| crystal | space group | case | method | remark | result | lab value |
|---|---|---|---|---|---|---|
| TiTa4Fe5 | P4/mmm | - | DFT (PBEsol) | - | lattice constant a 3.005 Å; lattice constant c 15.07 Å; density 12.82 g/cm³; mean distance to the nearest neighbour 2.600 Å; shortest distance from Fe to its first shell of neighbours 2.573 Å; longest distance from Fe to its first shell of neighbours 3.020 Å | - |
| C10H12I8N2Te | C2/c | - | r2SCAN+rVV10 | - | energy above hull 137 meV/atom; cohesive energy 4.01 eV/atom; density 3.39 g/cm³; formation energy with spin-orbit coupling -0.103 eV/atom | - |
| HfZrMoPt | P4mm | - | r2SCAN meta-GGA | - | states at Fermi level with spin-orbit coupling 0.65 per eV per atom | - |
| triclinic BaAu2SnSeS3 | P1 | - | r2SCAN+rVV10 | without LO-TO splitting | highest zone-center phonon 337 cm-1 | - |
| hexagonal Ta7Ir6B8 | P6/m | - | r2SCAN meta-GGA | has imaginary modes; without LO-TO splitting | highest zone-center phonon 709 cm-1 | - |
| rhombohedral ordered Cd0.6Hg0.4Se | R3m | - | PBEsol+D3 | - | formation energy -0.39 eV/atom | - |
| rhombohedral CaMgIn4S8 | R3m | - | r2SCAN meta-GGA | - | electron effective mass 0.16 m_e | - |
| VO2 | I4/m | - | r2SCAN+U | - | Curie temperature 105 K; mean field temperature 150 K; Curie Weiss temperature 150 K; magnon bandwidth 117 meV; spin wave stiffness 120 meV Å²; exchange stiffness 1.3 pJ/m | VO2 (phase not stated): Curie-Weiss temperature = -629 K (metallic phase above 340 K, magnetic susceptibility) |
| triclinic Lu4Hf3O12 | P-1 | - | r2SCAN meta-GGA | - | formation energy -3.85 eV/atom | - |
| monoclinic K2LaBiTe4 | P2/m | - | vdW-DF2 | - | calculated band gap 1.35 eV | - |
| rhombohedral GeNb(PO4)3 | R3c | - | r2SCAN meta-GGA | - | volume 13.2 Å³/atom | - |
| (001)-oriented triclinic TaNb2VTe8 surface | P-1 | - | r2SCAN meta-GGA | - | work function 4.94 eV | - |
| orthorhombic Cs2Co3S4 | Ibam | at 300 kelvin | r2SCAN meta-GGA | - | cubic forces at classical thermal displacements percent of harmonic 23; four phonon percent of heat carrying phonons scattering 12; tunnelling percent of conductivity 8 | - |
| monoclinic ordered MgSiP0.5Sb0.5As | C2 | (001)-plane biaxial strain: +3%, cell clamped out of plane | DFT (PBEsol) | without LO-TO splitting | highest zone-center phonon 411 cm-1 | - |
| monoclinic Rb6I2BrCl3 | C2/m | - | r2SCAN+rVV10 | - | field gradient Vzz (I) 3.35 ×10²¹ V/m²; field gradient's asymmetry (I) 0.30; quadrupole coupling size (I) 55.7 MHz; highest NQR line (I) 16.4 MHz; field gradient Vzz (Br) 2.18 ×10²¹ V/m²; field gradient's asymmetry (Br) 0.55 | - |
| orthorhombic MnIr2 | Cmmm | - | BEEF-vdW | - | magnetic moment 0.84 μB/atom | - |
| hexagonal CoIn6Sn2 | P-62m | - | r2SCAN meta-GGA | - | log moment slope with log volume 12.1; hydrostatic bulk modulus 50.4 GPa | - |
| cubic TiMnRhIr | F-43m | - | r2SCAN meta-GGA | - | formation energy -0.78 eV/atom | - |
| Ruddlesden-Popper Ba2ZrO4 | I4/mmm | -1.5% biaxial strain in the (001) plane | r2SCAN meta-GGA | - | static dielectric constant 29.3 | - |
| monoclinic Ca3SeO6 | P2_1/c | - | r2SCAN meta-GGA | - | mean Bader charge (Ca) 1.59 e; mean Bader charge (Se) 2.93 e; mean Bader charge (O) -1.29 e | - |
| AgScSe2(10-12) (P-3m1) contacted by Ta(111) (Im-3m) | - | - | r2SCAN+rVV10 with HSE06 band edges | this method failed a lab check: a barrier's change between two metals on one substrate | electron barrier 0.386 eV; hole barrier 0.964 eV | - |
| Sr2CuGaO3S | P4/nmm | Sr vacancy, site 2c at 0.25 0.25 0.41, in the growth that favours it most | r2SCAN with HSE06 band edges | further charges may be stable | formation energy with Fermi level at valence band top (charge -2) 3.53 eV | - |
| In4Se3(100) (Pnnm)/AlGaAs2(001) (P-4m2) [zincblende (100)] interface, lattice match 2 | - | - | r2SCAN+rVV10 with HSE06 band edges | - | valence offset (film less substrate) 0.494 eV; conduction offset (film less substrate) -0.633 eV | - |
| trigonal Cs3BaPb2Br9 | P-3m1 | - | r2SCAN+rVV10 | - | energy above hull 72 meV/atom; cohesive energy 3.32 eV/atom; density 4.25 g/cm³; formation energy with spin-orbit coupling -1.671 eV/atom | - |
| hexagonal La2Ru12As7 | P-6 | - | r2SCAN meta-GGA | - | volume 15.9 Å³/atom | - |
| monoclinic Co2VO3(PO4) | Cm | - | r2SCAN+U and HSE06 | - | largest longitudinal e 2.14 C/m²; largest longitudinal d 20.6 pC/N; largest shear d 25.2 pC/N; size of hydrostatic d 6.9 pC/N; largest longitudinal g 110 mV m/N; largest thickness coupling k2 15.9 % | - |
| Ta2ZnAl3 | P63/mmc | - | r2SCAN meta-GGA | - | reflectance (450 nm) 50 %; reflectance (550 nm) 50 %; reflectance (633 nm) 53 %; reflectance (650 nm) 54 % | - |
| triclinic C11H9ClN2O2 | P-1 | - | r2SCAN+rVV10 | - | field gradient Vzz (Cl) 34.4 ×10²¹ V/m²; field gradient's asymmetry (Cl) 0.11; quadrupole coupling size (Cl) 67.9 MHz; highest NQR line (Cl) 34.0 MHz | - |
| trigonal TiSnPt2Se8 | P3m1 | neutral Ti_Pt center (site 1 of 2), 36-atom supercell, referenced to the pure elements | BEEF-vdW | doubtful: it includes the strain energy of another functional's geometry | formation energy -1.61 eV | - |
| monoclinic Sr2CoO3Cl | P2_1/m | - | r2SCAN+U | has imaginary modes | most imaginary phonon frequency -233 cm-1; highest phonon frequency 662 cm-1; highest longitudinal phonon frequency at gamma 645 cm-1 | - |
| orthorhombic CsBi2F7 | Cmmm | uniaxial [001] strain of -0.75% | DFT (PBEsol) | - | energy relative to the unstrained cell 0.438 meV/atom; uniaxial stress, positive in tension -0.951 GPa | - |
| monoclinic La2Co3Ru | Cm | - | r2SCAN meta-GGA | - | resistivity times mean free path along worst axis 35.7 ×10⁻¹⁶ Ω m² | - |